Computed values

Task: estimate the QSGW result for Ca2H(BH4)3 (Cm).
Answer: least direct gap by QSGW 8.76 eV